{"compound": "tetragonal Rh2Ca2GeSi", "space_group": "P4mm", "method": "r2SCAN meta-GGA", "interband imaginary permittivity ε″ at 0.5 eV": 16, "interband imaginary permittivity ε″ at 0.75 eV": 16, "interband imaginary permittivity ε″ at 1 eV": 22, "interband imaginary permittivity ε″ at 1.25 eV": 23, "interband imaginary permittivity ε″ at 1.5 eV": 17, "interband imaginary permittivity ε″ at 2 eV": 14}
{"compound": "orthorhombic Ag5Pt5Sr2", "space_group": "Pmmm", "method": "r2SCAN meta-GGA", "interband imaginary permittivity ε″ at 0.5 eV": 20, "interband imaginary permittivity ε″ at 0.75 eV": 15, "interband imaginary permittivity ε″ at 1 eV": 19, "interband imaginary permittivity ε″ at 1.25 eV": 24, "interband imaginary permittivity ε″ at 1.5 eV": 26, "interband imaginary permittivity ε″ at 2 eV": 22}
{"compound": "orthorhombic Al3Cu2Ti", "space_group": "Cmmm", "method": "r2SCAN meta-GGA", "interband imaginary permittivity ε″ at 0.5 eV": 32, "interband imaginary permittivity ε″ at 0.75 eV": 24, "interband imaginary permittivity ε″ at 1 eV": 22, "interband imaginary permittivity ε″ at 1.25 eV": 19, "interband imaginary permittivity ε″ at 1.5 eV": 20, "interband imaginary permittivity ε″ at 2 eV": 19}
{"compound": "monoclinic Pd2GeSi", "space_group": "P21/m", "method": "r2SCAN meta-GGA", "interband imaginary permittivity ε″ at 3 eV": 14, "interband imaginary permittivity ε″ at 5 eV": 9.0}
{"compound": "orthorhombic Nb3B4", "space_group": "Immm", "method": "r2SCAN meta-GGA", "interband imaginary permittivity ε″ at 3 eV": 16, "interband imaginary permittivity ε″ at 5 eV": 12}
{"compound": "Mg2Ag2Zn5Al", "space_group": "P4/mbm", "method": "r2SCAN meta-GGA", "interband imaginary permittivity ε″ at 0.5 eV": 128, "interband imaginary permittivity ε″ at 0.75 eV": 109, "interband imaginary permittivity ε″ at 1 eV": 100, "interband imaginary permittivity ε″ at 1.25 eV": 53, "interband imaginary permittivity ε″ at 1.5 eV": 34, "interband imaginary permittivity ε″ at 2 eV": 21}
{"compound": "NbPt4Be3", "space_group": "P4/mmm", "method": "r2SCAN meta-GGA", "interband imaginary permittivity ε″ at 3 eV": 16, "interband imaginary permittivity ε″ at 5 eV": 9.0}
{"compound": "Sc3Mg3Ag2", "space_group": "Pmmm", "method": "r2SCAN meta-GGA", "interband imaginary permittivity ε″ at 0.5 eV": 77, "interband imaginary permittivity ε″ at 0.75 eV": 37, "interband imaginary permittivity ε″ at 1 eV": 26, "interband imaginary permittivity ε″ at 1.25 eV": 18, "interband imaginary permittivity ε″ at 1.5 eV": 17, "interband imaginary permittivity ε″ at 2 eV": 12}
{"compound": "Zr4SnC2P", "space_group": "P-6m2", "method": "r2SCAN meta-GGA", "interband imaginary permittivity ε″ at 3 eV": 12, "interband imaginary permittivity ε″ at 5 eV": 9.2}
{"compound": "monoclinic BiNbHf", "space_group": "C2/m", "method": "r2SCAN meta-GGA", "interband imaginary permittivity ε″ at 0.5 eV": 28, "interband imaginary permittivity ε″ at 0.75 eV": 24, "interband imaginary permittivity ε″ at 1 eV": 21, "interband imaginary permittivity ε″ at 1.25 eV": 20, "interband imaginary permittivity ε″ at 1.5 eV": 21, "interband imaginary permittivity ε″ at 2 eV": 23}
{"compound": "tetragonal AgZr4Hf", "space_group": "P4/mmm", "method": "r2SCAN meta-GGA", "interband imaginary permittivity ε″ at 0.5 eV": 92, "interband imaginary permittivity ε″ at 0.75 eV": 61, "interband imaginary permittivity ε″ at 1 eV": 42, "interband imaginary permittivity ε″ at 1.25 eV": 34, "interband imaginary permittivity ε″ at 1.5 eV": 29, "interband imaginary permittivity ε″ at 2 eV": 21}
{"compound": "monoclinic WNbTa3", "space_group": "C2/m", "method": "r2SCAN meta-GGA", "interband imaginary permittivity ε″ at 0.5 eV": 90, "interband imaginary permittivity ε″ at 0.75 eV": 28, "interband imaginary permittivity ε″ at 1 eV": 14, "interband imaginary permittivity ε″ at 1.25 eV": 9.8, "interband imaginary permittivity ε″ at 1.5 eV": 10, "interband imaginary permittivity ε″ at 2 eV": 15}